Calculated properties

Ti2Au5As2 in Pmc21 by r2SCAN+rVV10 => unit-cell volume 630.0 Å³, number of atoms in the cell 36
monoclinic MgCd<sub>2</sub>ZnO<sub>4</sub> in Pm, no. 6 by PBEsol => cell volume V (8 atoms) 109.9 Å³
tetragonal CuInSiTe<sub>4</sub> in I-4, no. 82 by LDA => volume of the conventional unit cell (14 atoms) 407.5 Å³, volume per atom 29.11 Å³
In4BiSb3 in I4mm by PBEsol => volume of the unit cell 447.6 Å³, number of formula units Z 2, volume per atom 27.98 Å³
cubic Y<sub>27</sub>AsN<sub>26</sub> in Fm-3m, no. 225 by r2SCANh => unit cell volume 3234 Å³, number of formula units Z 4
tetragonal SrCa<sub>2</sub>Zn<sub>3</sub> in P4/mmm, no. 123 by r2SCAN+rVV10 => cell volume V 153.0 Å³, number of atoms in the cell 6
orthorhombic Pd<sub>2</sub>InGa in Cmmm, no. 65 by PBEsol => unit cell volume 126.1 Å³, number of formula units Z 2, volume per atom 15.76 Å³
AgSbS2 in Pnma by HSE06+D3(BJ) => unit cell volume (16 atoms) 354.5 Å³
cubic NaClO<sub>3</sub> by optB86b-vdW => unit cell volume 282.2 Å³, number of atoms in the cell 20, volume per atom 14.11 Å³
NaLiBa2Sb2 in Pmn21 by r²SCAN => cell volume (12 atoms) 396.6 Å³, volume per atom 33.05 Å³
TaO2F in R32 by r²SCAN => cell volume V (hexagonal axes, Z = 27) 1766 Å³, volume per atom 16.35 Å³
orthorhombic LaTiTaO<sub>6</sub> in Pna2<sub>1</sub>, no. 33 by r²SCAN => unit cell volume (Z = 4) 452.9 Å³
cubic VTiSi in F-43m, no. 216 by SevenNet-l3i5 (machine-learned potential) => unit cell volume (Z = 4) 210.6 Å³
Pb2MgS2Se in P3m1 by PBEsol => unit-cell volume 142.8 Å³, number of atoms in the cell 6, volume per atom 23.81 Å³
monoclinic NaCaMn<sub>2</sub>(HPO<sub>4</sub>)<sub>2</sub>(PO<sub>4</sub>) in C2/c, no. 15 by r2SCAN+U => unit cell volume 946.7 Å³, number of formula units Z 4
hexagonal CsLi<sub>2</sub>CuS<sub>2</sub> in P-6m2, no. 187 by PET-OMat-S (machine-learned potential) => unit cell volume 138.6 Å³, number of atoms in the cell 6
orthorhombic LiAlTiO<sub>4</sub> in Imma, no. 74 by r²SCAN => conventional cell volume (Z = 4) 273.0 Å³, volume per atom 9.750 Å³
Au in Fm-3m by r2SCAN+rVV10 => unit-cell volume (4 atoms) 69.46 Å³
BaAg2GeS4 in I222 by r²SCAN => volume of the unit cell 382.6 Å³, number of atoms in the cell 16, volume per atom 23.91 Å³
Y2InGaS6 in P-6m2 by revTPSS => cell volume 238.7 Å³, number of atoms in the cell 10, volume per atom 23.87 Å³
BaMgCu in P4/nmm by r²SCAN => cell volume V 182.2 Å³, number of formula units Z 2, volume per atom 30.36 Å³
cubic Sn<sub>3</sub>InN in Pm-3m, no. 221 by PBEsol => conventional cell volume (5 atoms) 109.0 Å³
Sn2Si3Ge5 in I-4m2 by GFN1-xTB (tight binding) => unit cell volume (20 atoms) 496.4 Å³, volume per atom 24.82 Å³
hexagonal Sr<sub>2</sub>Ag<sub>7</sub>Al<sub>12</sub> in P-6, no. 174 by r²SCAN => unit-cell volume 398.6 Å³, number of formula units Z 1